Cu₂Sb alloyed with Pb at 2 of 8 Sb positions; r2SCAN; reaction volume change ΔV/V0 (elements → compound): -9.67 %; formation energy: 0.0617 eV/atom; reaction energy for formation from competing phases: 0.062 eV/atom
Sc-Zr-Ni compound ScZr₂Ni₉ in #166; r2SCAN; energy above the convex hull: 52 meV atom⁻¹; cohesion energy: 5.16 eV/atom; density of states at the Fermi energy: 0.86 per eV per atom; unrenormalised electronic heat capacity coefficient: 24.5 mJ/(mol K²); density: 8.03 g cm⁻³
CaMo3(BO3)4 in C2; r2SCAN+U; isochoric heat capacity CV at T = 50 K: 38 J/(mol K); isochoric heat capacity CV at T = 100 K: 122 J/(mol K); isochoric heat capacity CV at T = 200 K: 242 J/(mol K); isochoric heat capacity CV at T = 298 K: 316 J/(mol K); isochoric heat capacity CV at T = 600 K: 422 J/(mol K); isochoric heat capacity CV at T = 1000 K: 466 J/(mol K)
Th2Hg in I4/mcm; r2SCAN; energy above the convex hull: 0.0 meV atom⁻¹; cohesion energy: 4.32 eV/atom; density of states at the Fermi energy: 1.05 per eV per atom; unrenormalised electronic heat capacity coefficient: 7.44 mJ/(mol K²); density: 12.42 g cm⁻³; ΔEf with SOC: -0.261 eV/atom
AsLaS in #62; r2SCAN, quasi-harmonic to first order, at constant pressure, with the electrons' part, if any; Cp(300 K) from r2SCAN: 72.0 J/(mol K)
scandium molybdenum boride (Sc₂MoB₆) in #191; PBEsol+DMFT; electronic specific heat coefficient: 3.528 mJ/(mol K²)
NbNiZn in P-62m; r2SCAN; energy above the convex hull: 30 meV atom⁻¹; cohesion energy: 4.40 eV/atom; density of states at the Fermi energy: 0.47 per eV per atom; unrenormalised electronic heat capacity coefficient: 3.33 mJ/(mol K²); density: 8.74 g cm⁻³
Sr-Ir-Pd-Ga compound SrIr₂PdGa₄ in #166; r2SCAN; energy above the convex hull: 95 meV atom⁻¹; cohesion energy: 4.49 eV/atom; density of states at the Fermi energy: 0.37 per eV per atom; unrenormalised electronic heat capacity coefficient: 6.96 mJ/(mol K²); density: 9.84 g cm⁻³; ΔEf with SOC: -0.545 eV/atom
Ir-Pd-Zn-Ga compound IrPdZnGa in #99; r2SCAN; energy above the convex hull: 24 meV atom⁻¹; cohesion energy: 4.39 eV/atom; density of states at the Fermi energy: 0.24 per eV per atom; unrenormalised electronic heat capacity coefficient: 2.24 mJ/(mol K²); density: 12.98 g cm⁻³; ΔEf with SOC: -0.490 eV/atom
Pt-Al compound PtAl₄ in #139; r2SCAN; entropy (298.15 K): 142.30 J/(mol K)
Cs3AlTe3 in P21/c; r2SCAN+rVV10; isochoric heat capacity CV at T = 50 K: 113.4 J/(mol K); isochoric heat capacity CV at T = 100 K: 144.9 J/(mol K); isochoric heat capacity CV at T = 200 K: 163.8 J/(mol K); isochoric heat capacity CV at T = 298 K: 169.4 J/(mol K); isochoric heat capacity CV at T = 600 K: 172.9 J/(mol K); isochoric heat capacity CV at T = 1000 K: 174.3 J/(mol K)
strontium zirconium nitride (SrZrN₂) in #166; PBEsol; lowest optical phonon frequency at Γ (imaginary shown as negative): 101.6 cm⁻¹; αV/3 (300 K): 10.25 ppm/K; linear thermal expansivity normal to the c-axis at 300 K: 10.98 ppm/K; c-axis coefficient of thermal expansion (CTE) at 300 K: 8.776 ppm/K; Gruneisen gamma at 300 K: 2.084; heat capacity at 300 K under constant pressure: 84.20 J/(mol K)
W3MoSe4S4 in P3m1; r2SCAN+rVV10; isochoric heat capacity CV at T = 50 K: 49 J/(mol K); isochoric heat capacity CV at T = 100 K: 133 J/(mol K); isochoric heat capacity CV at T = 200 K: 230 J/(mol K); isochoric heat capacity CV at T = 298 K: 264 J/(mol K); isochoric heat capacity CV at T = 600 K: 290 J/(mol K); isochoric heat capacity CV at T = 1000 K: 296 J/(mol K)
non-crystalline In₀.₅₂Sn₀.₂₈Zn₀.₂O₁.₅₄; r2SCAN+rVV10 (remark: a learned potential made the glass); vibrational entropy at 300 K: 2.62 k_B per atom; ZPVE: 62.2 meV atom⁻¹
zirconium tantalum tungsten carbide (ZrTa₂WC₄), slab model of the (112̄0) surface, ~8 Å thick, outermost Ta replaced by V; PBEsol+DMFT; electronic specific heat coefficient: 7.784 mJ/(mol K²)
Co3GeN in Cmcm; r2SCAN; energy above the convex hull: 123 meV atom⁻¹; cohesion energy: 4.51 eV/atom; density of states at the Fermi energy: 0.28 per eV per atom; unrenormalised electronic heat capacity coefficient: 3.35 mJ/(mol K²); density: 8.51 g cm⁻³
Co6CuAg in Pmm2, at 7.5 GPa; PBEsol+DMFT; electronic specific heat coefficient: 239.68 mJ/(mol K²)
lutetium nickelate (LuNiO3) in #62; PBEsol+DMFT; electronic specific heat coefficient: 13.555 mJ/(mol K²)
Fe-Co compound Fe₂Co in #227; PBEsol+DMFT; electronic specific heat coefficient: 84.18 mJ/(mol K²)
ordered Ge₀.₁₂₅Si₀.₈₇₅ in #215; r2SCAN, harmonic, at constant volume; isochoric heat capacity at 298 K from r2SCAN harmonic lattice dynamics: 20.1 J/(mol K)
ordered YCu₂In₀.₅Ga₁.₅ in #115; r2SCAN; energy above the convex hull: 24 meV atom⁻¹; cohesion energy: 3.92 eV/atom; density of states at the Fermi energy: 0.42 per eV per atom; unrenormalised electronic heat capacity coefficient: 4.95 mJ/(mol K²); density: 7.14 g cm⁻³
iron niobium sulfide (FeNb₄S₈) in #12; r2SCAN+rVV10; energy above the convex hull: 29 meV atom⁻¹; cohesion energy: 5.56 eV/atom; density of states at the Fermi energy: 0.39 per eV per atom; unrenormalised electronic heat capacity coefficient: 12.0 mJ/(mol K²); density: 4.87 g cm⁻³
LaFeGa6 in P4/mmm; r2SCAN; energy above the convex hull: 16 meV atom⁻¹; cohesion energy: 3.58 eV/atom; density of states at the Fermi energy: 0.34 per eV per atom; unrenormalised electronic heat capacity coefficient: 6.40 mJ/(mol K²); density: 6.87 g cm⁻³
Ti-Ni-Zn compound Ti₂Ni₂Zn in #127; r2SCAN; energy above the convex hull: 5 meV atom⁻¹; cohesion energy: 4.41 eV/atom; density of states at the Fermi energy: 0.61 per eV per atom; unrenormalised electronic heat capacity coefficient: 7.20 mJ/(mol K²); density: 6.81 g cm⁻³
La-Ni-Al compound La₂Ni₅Al₅ in #6; r2SCAN; energy above the convex hull: 46 meV atom⁻¹; cohesion energy: 4.65 eV/atom; density of states at the Fermi energy: 0.63 per eV per atom; unrenormalised electronic heat capacity coefficient: 17.9 mJ/(mol K²); density: 6.03 g cm⁻³
lanthanum platinum indium boride (La₂Pt₆InB) in #166; r2SCAN; energy above the convex hull: 28 meV atom⁻¹; cohesion energy: 6.00 eV/atom; density of states at the Fermi energy: 0.21 per eV per atom; unrenormalised electronic heat capacity coefficient: 4.9 mJ/(mol K²); density: 13.65 g cm⁻³; ΔEf with SOC: -0.908 eV/atom
strontium magnesium platinum oxide (Sr₂MgPtO₆) in #148; r2SCAN; vibrational entropy S_vib at T = 50 K: 19 J/(mol K); vibrational entropy S_vib at T = 100 K: 65 J/(mol K); vibrational entropy S_vib at T = 200 K: 155 J/(mol K); vibrational entropy S_vib at T = 298 K: 228 J/(mol K); vibrational entropy S_vib at T = 600 K: 382 J/(mol K); vibrational entropy S_vib at T = 1000 K: 505 J/(mol K)
Nb6MoMn in I4/mmm; r2SCAN; energy above the convex hull: 45 meV atom⁻¹; cohesion energy: 5.93 eV/atom; density of states at the Fermi energy: 0.95 per eV per atom; unrenormalised electronic heat capacity coefficient: 17.84 mJ/(mol K²); density: 8.63 g cm⁻³
LuNpOP in #26; r2SCAN; energy above the convex hull: 318 meV atom⁻¹; cohesion energy: 5.81 eV/atom; density of states at the Fermi energy: 0.26 per eV per atom; unrenormalised electronic heat capacity coefficient: 2.40 mJ/(mol K²); density: 8.42 g cm⁻³; ΔEf with SOC: -2.041 eV/atom
samarium nickel germanide (SmNiGe₂) in #63; r2SCAN; energy above the convex hull: 0.0 meV atom⁻¹; density of states at the Fermi energy: 0.41 per eV per atom; unrenormalised electronic heat capacity coefficient: 3.84 mJ/(mol K²); density: 8.13 g cm⁻³
CoAuSn4 in P4/mmm; PBEsol+DMFT; electronic specific heat coefficient: 7.680 mJ/(mol K²)
neodymium vanadium oxide (NdVO₃) in #2; r2SCAN+U; isochoric heat capacity CV at T = 50 K: 14.0 J/(mol K); isochoric heat capacity CV at T = 100 K: 38.5 J/(mol K); isochoric heat capacity CV at T = 200 K: 78.0 J/(mol K); isochoric heat capacity CV at T = 298 K: 98.0 J/(mol K); isochoric heat capacity CV at T = 600 K: 117.0 J/(mol K); isochoric heat capacity CV at T = 1000 K: 121.5 J/(mol K)